Y2Au2In3 in C2/m; DFT-r2SCAN; E_above_hull: 75 meV per atom; cohesive energy (E<sub>coh</sub>): 3.87 eV atom⁻¹; Fermi-level density of states: 0.41 per eV per atom; γ<sub>band</sub>: 6.79 mJ/(mol K²); density ρ: 9.35 g/cm3; ΔH<sub>f</sub> (incl. SOC): -0.704 eV atom⁻¹
orthorhombic perovskite calcium manganate (CaMnO3); r2SCAN+U; S<sub>vib</sub> at 50 K: 2.0 J/(mol K); S<sub>vib</sub> at 100 K: 14.0 J/(mol K); S<sub>vib</sub> at 200 K: 50.5 J/(mol K); S<sub>vib</sub> at 298 K: 84.0 J/(mol K); S<sub>vib</sub> at 600 K: 159.0 J/(mol K); S<sub>vib</sub> at 1000 K: 219.5 J/(mol K)
S<sub>34</sub>Sb<sub>15</sub>Se<sub>51</sub> glass; r2SCAN+rVV10 (remark: a learned potential made the glass); vibrational entropy at 300 K: 4.91 k_B per atom; phonon zero-point energy: 29.1 meV per atom
Sc4TaN5 in Immm; DFT-r2SCAN; E_above_hull: 37 meV per atom; cohesive energy (E<sub>coh</sub>): 6.83 eV atom⁻¹; Fermi-level density of states: 0.17 per eV per atom; γ<sub>band</sub>: 4.1 mJ/(mol K²); density ρ: 6.47 g/cm3; ΔH<sub>f</sub> (incl. SOC): -2.025 eV atom⁻¹
CePu<sub>2</sub>H<sub>8</sub> in #71; DFT-r2SCAN; E_above_hull: 2 meV per atom; cohesive energy (E<sub>coh</sub>): 3.27 eV atom⁻¹; Fermi-level density of states: 0.26 per eV per atom; γ<sub>band</sub>: 6.8 mJ/(mol K²); density ρ: 9.02 g/cm3; ΔH<sub>f</sub> (incl. SOC): -0.596 eV atom⁻¹
TaRhCu<sub>4</sub> in #216; PBEsol+DMFT; Sommerfeld constant: 3.696 mJ/(mol K²)
CuGeAsS in #160; DFT-r2SCAN; S<sub>vib</sub> at 50 K: 14.4 J/(mol K); S<sub>vib</sub> at 100 K: 43.2 J/(mol K); S<sub>vib</sub> at 200 K: 92.4 J/(mol K); S<sub>vib</sub> at 298 K: 127.6 J/(mol K); S<sub>vib</sub> at 600 K: 194.4 J/(mol K); S<sub>vib</sub> at 1000 K: 244.4 J/(mol K)
NbVAl6 in P4/mmm; PBEsol+DMFT; Sommerfeld constant: 4.448 mJ/(mol K²)
Ir<sub>5</sub>Ru<sub>7</sub> in #156; PBEsol+DMFT; Sommerfeld constant: 27.64 mJ/(mol K²)
CaBeSe2 in Cm; DFT-PBEsol; frequency of the lowest Γ-point optical mode (negative values denote imaginary frequencies): 57.03 cm^-1; ε<sub>∞</sub> (isotropic average): 5.915; mean coefficient of linear thermal expansion at T = 300 K: 10.68 ppm/°C; heat-capacity-weighted average of the mode Grüneisen parameters at 300 K: 0.851; C<sub>P</sub>(T = 300 K): 89.92 J/(mol K); absolute entropy at 298.15 K: 127.92 J/(mol K)
MgAl8 in I4/mmm; DFT-r2SCAN; E_above_hull: 24 meV per atom; cohesive energy (E<sub>coh</sub>): 3.36 eV atom⁻¹; Fermi-level density of states: 0.35 per eV per atom; γ<sub>band</sub>: 7.38 mJ/(mol K²); density ρ: 2.68 g/cm3
ZrNi<sub>4</sub>Sb in #216, -1.2% biaxial strain in the (001) plane; PBEsol+DMFT; Sommerfeld constant: 42.180 mJ/(mol K²)